First-principles data

C12H14Cl2P2O8 (P-1, #2); LDA; cell volume V (Z = 1) 380.0 Å³; volume per atom 10.00 Å³